Simulation summary

At the r²SCAN+rVV10 level, RhSeCl (space group P63mc) shows a cell volume V (6 atoms) of 123.4 Å³ and a volume per atom of 20.57 Å³.
At the PBEsol level, InTlSeBr6 (space group I-4) shows a unit cell volume (Z = 2) of 532.8 Å³.
According to r2SCAN, chalcopyrite AlAgTe2 has a unit cell volume of 489.9 Å³ and a number of formula units Z of 4.
At the HSE06 level, MgLi2SiSe4 (space group Pmn21) shows a unit cell volume (Z = 2) of 378.0 Å³ and a volume per atom of 23.63 Å³.
At the r2SCAN level, Ba3Sb2P4 (space group P21/c) shows a cell volume V (Z = 4) of 1114 Å³.
At the HSE06 level, LaGa2Al2 (space group Fmmm) shows a unit-cell volume (Z = 4) of 407.8 Å³.
At the r2SCAN level, K2CoMnO4 (space group I-4) shows a unit-cell volume (16 atoms) of 234.2 Å³ and a volume per atom of 14.64 Å³.
According to LDA, MgAgAs-type PtTiGe has a cell volume (12 atoms) of 202.5 Å³ and a volume per atom of 16.88 Å³.
According to MACE-MPA-0 (machine-learned potential), TaNb2CN2 (space group Immm) has a volume of the unit cell of 133.4 Å³ and a number of formula units Z of 2.
According to SCAN, double perovskite WMgBa2O6 (space group Fm-3m) has a unit cell volume (Z = 4) of 529.6 Å³ and a volume per atom of 13.24 Å³.
According to PET-OMat-S (machine-learned potential), NaLi2Bi (space group Fm-3m) has a unit cell volume of 344.8 Å³ and a number of atoms in the cell of 16.
At the r²SCAN+rVV10 level, NiK2Br2Cl2 (space group I4/mmm) shows a cell volume V of 367.8 Å³ and a number of formula units Z of 2.
According to r2SCAN, GaCo2Ge2 (space group P-3m1) has a unit-cell volume of 67.15 Å³ and a number of formula units Z of 1.
According to r2SCAN, PdSbO4 (space group P2/c) has a unit cell volume (Z = 2) of 138.2 Å³ and a volume per atom of 11.52 Å³.
According to r²SCAN+rVV10, RuSc5 (space group C2/m) has a volume of the unit cell of 263.8 Å³ and a number of formula units Z of 2.
At the r2SCAN level, AlCo2Y2 (space group Immm) shows a cell volume V of 191.2 Å³ and a number of atoms in the cell of 10.
At the r2SCAN level, CaRbCsBrI3 (space group Imm2) shows a cell volume of 659.8 Å³ and a number of formula units Z of 2.
At the r²SCAN+rVV10 level, LaIr2B2 (space group Fddd) shows a unit cell volume of 608.4 Å³, a number of formula units Z of 8 and a volume per atom of 15.21 Å³.
At the r²SCAN+rVV10 level, Pd3Se4 (space group R-3m) shows a cell volume (hexagonal axes, Z = 3) of 409.1 Å³.
At the PET-MAD-S 1.6 (machine-learned potential) level, ZrSi3Ge4 (space group Pm) shows a volume of the conventional unit cell (Z = 1) of 155.5 Å³.
At the r2SCAN level, Cd2Mg2Se3Te (space group R3m) shows a cell volume (hexagonal axes) of 699.3 Å³, a number of formula units Z of 3 and a volume per atom of 29.14 Å³.
At the SG4 level, ThSrBr6 (space group R-3) shows a volume of the unit cell (hexagonal axes) of 920.4 Å³, a number of atoms in the cell of 24 and a volume per atom of 38.35 Å³.
At the PBEsol level, MgS (space group P63mc) shows a cell volume V of 180.5 Å³ and a number of atoms in the cell of 8.
At the r2SCAN level, TlZn4KSb4 (space group I222) shows a volume of the unit cell (20 atoms) of 581.4 Å³ and a volume per atom of 29.07 Å³.